film of Mo (110) on NbN (001) by r²SCAN+rVV10 → ideal work of separation (W_sep) 3.30 J/m², metal–substrate work of adhesion Wa (not exceeding 2σ_metal) 3.30 J/m², wetting angle θ 91.3 degrees, separation between the metal and substrate slabs 2.07 Å
film of RuAl (110) on LiCl (001) by r²SCAN+rVV10 (remark: this method failed a lab check: a work of adhesion's change between two substrates) → ideal work of separation (W_sep) 0.48 J/m², metal–substrate work of adhesion Wa (not exceeding 2σ_metal) 0.48 J/m², wetting angle θ 145 degrees
film of Al3Sc (111) on layered boron nitride-type BN (0001) by r²SCAN+rVV10 (remark: this method failed its lab check) → ideal work of separation (W_sep) 0.33 J/m², metal–substrate work of adhesion Wa (not exceeding 2σ_metal) 0.33 J/m², wetting angle θ 142 degrees
F-43m ZnSe (110) grown on I4/mmm Ba2ZnN2 (001) by r²SCAN+rVV10 → separation work 0.374 J/m², shortest nearest-neighbor distance across the interface 3.47 Å, interface dipole potential 2.15 eV